DFT results

Within optB88-vdW, tetragonal Rb2SnClBr5 (I4mm, tetragonal) is found to have a computed VBM–CBM gap of 0.94 eV. Within DFT-LDA, trigonal Co2AgCuAl6 (P3m1, trigonal) (external pressure of 12 GPa) is found to have a computed VBM–CBM gap of 0.00 eV. Within HSE06 hybrid DFT, monoclinic C5H7Br3N2 (P2_1/c, monoclinic) is found to have a computed VBM–CBM gap of 5.15 eV. Within r²SCAN+U, FeTaO4 (C2/m) is found to have a computed VBM–CBM gap of 2.83 eV. Within r²SCAN-L, tetragonal PdAuZn (I4mm, tetragonal) is found to have a computed VBM–CBM gap of 0.00 eV. Within HSE06 hybrid DFT, tetragonal BaCdCl4 (P4/nbm, tetragonal) is found to have a computed VBM–CBM gap of 5.45 eV. Measurements on SrHfO3 (cubic perovskite, Pm-3m) find a band gap of 6.1 eV. rhombohedral SrHfO3 (R-3, rhombohedral) was studied in HSE06 hybrid DFT, where its computed VBM–CBM gap equals 6.23 eV. Within PBEsol+DMFT, orthorhombic HfTiNi2Si2 (Amm2, orthorhombic) is found to have a computed VBM–CBM gap of 0.00 eV. rhombohedral Ge2Te3 (R-3m, rhombohedral) was studied in HSE06 hybrid DFT, where its computed VBM–CBM gap equals 0.00 eV. Within HSE06 hybrid DFT, tetragonal AgMg2AlSe4 (I-42m, tetragonal) is found to have a computed VBM–CBM gap of 2.91 eV. A sheet of ordered GaTe0.5Se0.5 (parallel-stacked bilayer with Se in the hollow position) was studied in rev-vdW-DF2, where its computed VBM–CBM gap equals 0.80 eV. orthorhombic Pd5Pt4Zn (Pmmm, orthorhombic) was studied in r2SCAN meta-GGA, where its computed VBM–CBM gap equals 0.00 eV. cubic LiAg3HfTe4 (P-43m, cubic) was studied in HSE06 hybrid DFT, where its computed VBM–CBM gap equals 2.34 eV. rhombohedral La2PtAu (R3m, rhombohedral) was studied in MS-PBEl, where its computed VBM–CBM gap equals 0.00 eV. monoclinic C2H6Br2SSe (P2_1/c, monoclinic) was studied in HSE06+D3(BJ), where its computed VBM–CBM gap equals 3.41 eV. monoclinic C2H3AuClN (P2_1/m, monoclinic) (external pressure of 1 GPa) was studied in GW (G0W0@r²SCAN), where its computed VBM–CBM gap equals 5.29 eV. Within HSE06 hybrid DFT, Cu2MoSe4 (I-42m) is found to have a computed VBM–CBM gap of 1.53 eV. orthorhombic GaAlNAs (Pmn2_1, orthorhombic) (lattice fixed to that of GaAlNP) was studied in DFT (PBEsol), where its computed VBM–CBM gap equals 0.00 eV. Within r2SCAN meta-GGA, half-Heusler LuPdBi is found to have a computed VBM–CBM gap of 0.00 eV. Within MS-PBEl, rhombohedral In4Al3P6As (R3m, rhombohedral) is found to have a computed VBM–CBM gap of 1.48 eV. As2O5 (P41212) was studied in r2SCAN meta-GGA, where its computed VBM–CBM gap equals 2.44 eV. Ti2HgI2Br2 (C2/m) was studied in DFT-LDA, where its computed VBM–CBM gap equals 0.17 eV. Within HSE06 hybrid DFT, tetragonal Ti2Cu3 (P4/nmm, tetragonal) ([100], [001] shear strain component = +1.12%) is found to have a computed VBM–CBM gap of 0.00 eV. tetragonal Na2USiO6 (P4_2/m, tetragonal) was studied in HSE06 hybrid DFT, where its computed VBM–CBM gap equals 4.18 eV.